DFT results

- CoAgCu2Al6 (space group No. 156): hybrid DFT (HSE06) conventional cell volume 149.6 Å³, number of atoms in the cell 10